The (101̄1) facet of Fe₃Ni₁₃ (P6̄m2) was studied in DFT (r2SCAN), where its surface formation energy equals 2.4 J/m^2.
Within r²SCAN+D4, the (100) facet of CdHg₃ZnSe₅ (Imm2) (8.5-Å-thick slab) (remark: doubtful: it includes the strain energy of another functional's geometry) is found to have a surface formation energy of 0.3 J/m^2.
Within DFT (r2SCAN), the (010) surface of YCu4Ga (Cmmm) is found to have a surface formation energy of 1.4 J/m^2.
Within r²SCAN+rVV10, the (100) surface of BiCoTe (P213) (no spin) is found to have a surface formation energy of 1.0 J/m^2.
The (110) facet of In₈Ru(PF₆)₇F₆ (P1̄) was studied in DFT (r2SCAN), where its surface formation energy equals 0.1 J/m^2.
Within r²SCAN+rVV10, the (112̄0) facet of Sn₃GeTe₄ (R3m) (half a layer of Sn₂Te₂ termination above SnGeTe₂) is found to have a surface formation energy of 0.4 J/m^2.
Within r²SCAN+rVV10, the (0001) facet of GaSiTe (R3̄m) is found to have a surface formation energy of 0.1 J/m^2.
Within DFT (r2SCAN), the (112̄3) facet of Ni₃PdO₈ (R3̄m) (spin polarisation off) is found to have a surface formation energy of 1.7 J/m^2.
Within r²SCAN+D3(BJ)-ATM, the (100) surface of AlB2N2P (I-4m2) (5.9 Å film) (remark: doubtful: the cells may differ in a second way, such as a distortion that only some of them made, so their differences needn't come from the stated change) is found to have a surface formation energy of 1.1 J/m^2.
Within DFT (r2SCAN), the (112̄3) facet of SrLaAl (P6₃/mmc) is found to have a surface formation energy of 0.8 J/m^2.
Within DFT (r2SCAN), the (110) surface of FeNi8 (I4/mmm) (ending in 3 Ni over FeNi2) is found to have a surface formation energy of 2.6 J/m^2.
The (001) facet of Sr₂Sn (Pnma) was studied in r²SCAN+rVV10, where its surface formation energy equals 0.7 J/m^2.